We ran HSE06 on monoclinic Zn2STe (space group Cm) and found that its calculated width of the largest electronic gap close to EF is 1.165 eV and its calculated HOMO-LUMO energy gap ΔEHL is 1.165 eV. Experiment gives ZnS0.5Te0.5 (alloy) a band gap of 2.36 eV. When neutral Cu(i) in monoclinic MgC2O4 (space group P21/c) (periodic cell with 28 atoms) is calculated with PBEsol+D3, the calculated width of the largest electronic gap close to EF is 1.494 eV and the calculated HOMO-LUMO energy gap ΔEHL is 0.000 eV. When hexagonal AlNaPH (space group P63mc) is calculated with HSE06, the calculated width of the largest electronic gap close to EF is 3.162 eV and the calculated HOMO-LUMO energy gap ΔEHL is 3.162 eV. We ran r2SCAN+rVV10 on a neutral La vacancy (site 2 of 2) in La2GeMoO8 (space group I-4) (24-atom cell) and found that its calculated width of the largest electronic gap close to EF is 2.441 eV and its calculated HOMO-LUMO energy gap ΔEHL is 0.000 eV. We ran vdW-DF on neutral In(Al) in monoclinic AlGa2InS6 (space group C2/c) (periodic cell with 40 atoms) and found that its calculated width of the largest electronic gap close to EF is 1.299 eV and its calculated HOMO-LUMO energy gap ΔEHL is 1.299 eV. We ran r²SCAN on neutral V(N) (next to 3 Ge) in tetragonal SnGe5N8 (space group I-4) (periodic cell with 28 atoms) and found that its calculated width of the largest electronic gap close to EF is 0.468 eV and its calculated HOMO-LUMO energy gap ΔEHL is 0.135 eV. We ran DSH on Co substituting for Os in Li4OsH6 (space group R-3c) (1 in 4) and found that its calculated width of the largest electronic gap close to EF is 2.717 eV, its calculated HOMO-LUMO energy gap ΔEHL is 0.000 eV, its total spin magnetic moment of the cell is 1 μ_B and its largest atomic spin magnetic moment is 1.107 μ_B. We ran B3LYP on neutral Cd(Te) (site 6 of 6) in trigonal HgCdTe2 (space group P3m1) (periodic cell with 36 atoms) (remark: doubtful) and found that its calculated width of the largest electronic gap close to EF is 0.286 eV, its calculated HOMO-LUMO energy gap ΔEHL is 0.286 eV and its total spin magnetic moment of the cell is 0.000 μ_B. When neutral O(i) in monoclinic NiMgF5 (space group C2/c) (periodic cell with 28 atoms) is calculated with r2SCAN+rVV10 (remark: not the ground state), the calculated width of the largest electronic gap close to EF is 0.378 eV and the calculated HOMO-LUMO energy gap ΔEHL is 0.378 eV. We ran HSE06 on neutral V(Zn) in orthorhombic Zn2Cd2S3Se (space group Amm2) (periodic cell with 32 atoms) and found that its calculated width of the largest electronic gap close to EF is 2.200 eV and its calculated HOMO-LUMO energy gap ΔEHL is 0.000 eV. We ran HSE12 on neutral Sc(i) in rhombohedral MoSc2MgO6 (space group R3) (periodic cell with 40 atoms) and found that its calculated width of the largest electronic gap close to EF is 1.787 eV, its calculated HOMO-LUMO energy gap ΔEHL is 1.064 eV, its total spin magnetic moment of the cell is 9 μ_B and its largest atomic spin magnetic moment is 1.854 μ_B. We ran HISS+SOC on Sr2ScSbO6 (space group C2/m) and found that its calculated width of the largest electronic gap close to EF is 6.934 eV and its calculated HOMO-LUMO energy gap ΔEHL is 6.934 eV. We ran HSE06+D3(BJ) on neutral V(Se) (site 5 of 7) in trigonal Zr2Hf2SSe7 (space group P3m1) (periodic cell with 48 atoms) (remark: doubtful: the moment doesn't fit the electron count, so bands are partly filled on this k-mesh) and found that its calculated width of the largest electronic gap close to EF is 0.340 eV, its calculated HOMO-LUMO energy gap ΔEHL is 0.000 eV, its total spin magnetic moment of the cell is 1.5 μ_B and its largest atomic spin magnetic moment is 0.151 μ_B. We ran N12 on neutral Sb(i) in orthorhombic Al6As5Sb (space group Pmm2) (periodic cell with 48 atoms) and found that its calculated width of the largest electronic gap close to EF is 0.354 eV and its calculated HOMO-LUMO energy gap ΔEHL is 0.000 eV. When neutral Na(Li) in tetragonal Ba2LiNaH6 (space group P4/mmm) (periodic cell with 40 atoms) is calculated with HSE06, the calculated width of the largest electronic gap close to EF is 3.098 eV and the calculated HOMO-LUMO energy gap ΔEHL is 3.098 eV. When Zn(Si) (site 4 of 4) in 8H-SiC (with 12.5% zinc) is calculated with GAM (remark: doubtful), the calculated width of the largest electronic gap close to EF is 0.715 eV. When undoped SiC (8H, P63mc) is measured, the band gap is 2.86 eV (indirect, exciton gap). When neutral S(Pb) (site 1 of 6) in triclinic SnPb6S3Se4 (space group P1) (periodic cell with 28 atoms) is calculated with HSE06, the calculated width of the largest electronic gap close to EF is 0.561 eV and the calculated HOMO-LUMO energy gap ΔEHL is 0.561 eV. We ran RS-DDH on orthorhombic ZnSn7O8 (space group Amm2) and found that its calculated width of the largest electronic gap close to EF is 1.335 eV and its calculated HOMO-LUMO energy gap ΔEHL is 1.335 eV. When Ti(Sc) in trigonal AgScSe2 (space group P-3m1) (1 in every 9 substituted) is calculated with HSE06 (remark: doubtful), the calculated width of the largest electronic gap close to EF is 1.236 eV. We ran HSE06 on MgC2 (space group P42/mnm) and found that its calculated width of the largest electronic gap close to EF is 3.779 eV and its calculated HOMO-LUMO energy gap ΔEHL is 3.779 eV. When N substituting for O (site 3 of 3) in LaLuSc2O6 (space group Imm2) (1 in 18) is calculated with HISS (remark: doubtful), the calculated width of the largest electronic gap close to EF is 3.100 eV. We ran r2SCAN+D3(BJ) on S(O) in cubic Cs3TeO4F (space group P-43m) (1 in every 16 substituted) and found that its calculated width of the largest electronic gap close to EF is 3.489 eV and its calculated HOMO-LUMO energy gap ΔEHL is 3.489 eV. We ran HSEsol on trigonal Al2InScN4 (space group P3m1) and found that its calculated width of the largest electronic gap close to EF is 2.804 eV and its calculated HOMO-LUMO energy gap ΔEHL is 2.804 eV. We ran GW (G0W0@r2SCAN) on orthorhombic In2S3 (space group Pbam) and found that its calculated width of the largest electronic gap close to EF is 2.194 eV and its calculated HOMO-LUMO energy gap ΔEHL is 2.194 eV. Experiment gives In2S3 (I41/amd) a band gap of 2.1 eV. We ran HSE06 on Pb substituting for Ag in Ag2CdGeS4 (space group I-42m) (1 in 8) and found that its calculated width of the largest electronic gap close to EF is 1.635 eV and its calculated HOMO-LUMO energy gap ΔEHL is 0.000 eV. In the lab, undoped Ag2CdGeS4 (orthorhombic) shows a band gap of 2.32 eV. We ran evGW0@r2SCAN on monoclinic AlIn3Sb4 (space group Pm) and found that its calculated width of the largest electronic gap close to EF is 0.649 eV and its calculated HOMO-LUMO energy gap ΔEHL is 0.649 eV. When neutral V(H) in orthorhombic LiH2AsOF6 (space group Imma) (periodic cell with 44 atoms) is calculated with PBEsol, the calculated width of the largest electronic gap close to EF is 3.463 eV and the calculated HOMO-LUMO energy gap ΔEHL is 1.061 eV. When Sb substituting for Se (site 2 of 2) in Ge6S3Se2Te (space group Cm) (1 in 6) is calculated with HSE06, the calculated width of the largest electronic gap close to EF is 0.207 eV and the calculated HOMO-LUMO energy gap ΔEHL is 0.000 eV. When trigonal TiZrHfS6 (space group P3m1) is calculated with r2SCAN+D3(BJ), the calculated width of the largest electronic gap close to EF is 0.632 eV and the calculated HOMO-LUMO energy gap ΔEHL is 0.632 eV. When orthorhombic ZrSc2BaO6 (space group Pmn21) is calculated with M08-SO, the calculated width of the largest electronic gap close to EF is 8.555 eV and the calculated HOMO-LUMO energy gap ΔEHL is 8.555 eV. When monoclinic TiZr2GeO8 (space group P2) is calculated with DD-r2SCANH, the calculated width of the largest electronic gap close to EF is 5.540 eV and the calculated HOMO-LUMO energy gap ΔEHL is 5.540 eV. We ran r2SCAN+rVV10 on trigonal Ge2As2Te5 (space group P-3m1) and found that its calculated width of the largest electronic gap close to EF is 0.285 eV and its calculated HOMO-LUMO energy gap ΔEHL is 0.285 eV.